First-principles data

[DFT-r2SCAN] Si4Sr2YZn4 (Immm, No. 71): unscreened Drude plasma energy = 3.49 eV, unscreened plasma energy (minimum over polarisation directions) = 1.91 eV, lowest-energy plasmon = 13.80 eV, solar absorptance of an opaque sample = 53 %, visible transmittance T_vis at a film thickness of 10 nm = 28 %, spectral width of the indefinite-permittivity range = 0.46 eV
[DFT-PBEsol] AuKS2 (Pmmm, No. 47): lowest zone-center optical phonon frequency (negative if imaginary) = 75.18 cm⁻¹
[r2SCAN+SOC] Cs2Ca3(SO4)4 (P21/c): band gap E_g including spin-orbit coupling (r2SCAN) = 6.11 eV
[DFT-r2SCAN] B18Ca4Si3 (I-4m2, No. 119): bulk modulus K = 127 GPa
[DFT-r2SCAN] Lu6Zn23 (Fm-3m): R(450 nm) = 60 %, R(550 nm) = 62 %, R(633 nm) = 62 %, R(650 nm) = 63 %
[DFT-r2SCAN] Cr5RuTa6 (Immm, No. 71): E_f = -0.05 eV/atom
[DFT-HSE06] MgRhScSn (F-43m, No. 216): lowest zone-center optical phonon frequency (negative if imaginary) = 37.56 cm⁻¹
[MN12-SX] C12H8N2Te4 (P-1, No. 2), pressure: 2 GPa: theoretical band gap = 0.00 eV
[DFT-r2SCAN] ScSi–Si(100) interface, with segregated Se: areal energy density of the interface = 0.77 J/m^2
[DFT-r2SCAN] O4Se3Y4 (Amm2, No. 38): rigidity modulus = 37.2 GPa, elastic modulus = 98.8 GPa, Poisson's ratio = 0.33, mass density = 5.50 g/cm³, bulk modulus = 94.7 GPa, elastic anisotropy (universal index) = 5.0
[r2SCAN+rVV10] C16H14F3NO3 (P-1, No. 2): mean Bader charge on carbon atoms = 0.30 e, mean Bader charge on hydrogen atoms = 0.06 e, mean Bader charge on oxygen atoms = -1.03 e, mean Bader charge on nitrogen atoms = -0.54 e, mean Bader charge on fluorine atoms = -0.67 e
[DFT-r2SCAN] CdMg4S5 (I-4m2, No. 119): band center of the strongest IR absorption = 333 cm⁻¹, intensity of the strongest IR band = 1183 km/mol, IR intensity summed over all modes = 3598 km/mol, frequency of the highest polar LO mode = 422 cm⁻¹